DFT results

| Compound | Space group | System | Method | Remark | Result | experiment |
|---|---|---|---|---|---|---|
| Pb₂PtPuO₆ | C2/m | - | r²SCAN+U | - | enthalpy of formation -1.71 eV per atom | - |
| CaAg₃Ga₂ | Cmmm | (001) in-plane biaxial strain of +1% | MACE-MPA-0 (machine-learned potential) | - | E(ε) − E(0) 1.191 meV atom⁻¹; direction-averaged in-plane stress σip (positive for tension) 0.924 GPa | - |
| SrCaZrPbO₆ | R3 | -1.6% axial strain in the [1-100] direction | PBEsol | - | E(ε) − E(0) 1.949 meV atom⁻¹; uniaxial stress (tension positive) -2.793 GPa | - |
| BaAg2Al | P63/mmc | - | r2SCAN | - | ρλ product along the least favorable axis 62.1 ×10⁻¹⁶ Ω m² | - |
| ScRhAuZn | I-4m2 | - | r2SCAN | - | color coordinate L* 77; CIELAB red-green coordinate a* -2; CIE b* 1; chroma (C*ab) 2 | - |
| VSbS₃ | Pnma | - | r²SCAN+rVV10 shifted to the HSE06 gap | - | refractive index na at 589 nm 3.57; b-axis refractive index at 589 nm 4.03; refractive index nc at 589 nm 3.37 | - |
| β-O | - | (0001) in-plane biaxial strain of +2% | HSE06+D3 | - | me* 2.70 m0 | - |
| ZnGaPS | R3m | - | r2SCAN | - | κL along a at 300 K (BTE, r2SCAN) 30.34 W/(m K); κL along b at 300 K (r2SCAN, phonon BTE) 30.34 W/(m K); lattice contribution to the c-axis thermal conductivity at 300 K from Boltzmann transport theory at the r2SCAN level 33.00 W/(m K); mean free path above which phonons carry half of the heat at 300 K (Boltzmann transport, r²SCAN) 411.1 nm; average lattice thermal conductivity κL at 300 K without isotope scattering (Boltzmann transport equation, r2SCAN) 32.65 W/(m K); four-phonon contribution to the total scattering rate of heat-carrying phonons at 300 K (BTE, r2SCAN) 10.2 % | - |
| Rh2O3(II)-type Al₂O₃ | - | - | GW (G0W0 from r²SCAN) | - | theoretical Eg 8.99 eV | Al2O3 (phase not stated): band gap = 9.0 eV (bulk) |
| In₀.₆₂Al₀.₃₈O₁.₅ glass | - | - | r²SCAN+rVV10 | a learned potential made the glass | material density 5.60 g/cm^3 | - |
| Ba₂Cu₅Zn₁₂ | R-3m | - | r2SCAN | - | DOS at EF 0.31 per eV per atom | - |
| RbBaPuBr₆ | P-31c | - | r²SCAN+U | - | net spin moment 0.56 μB per atom | - |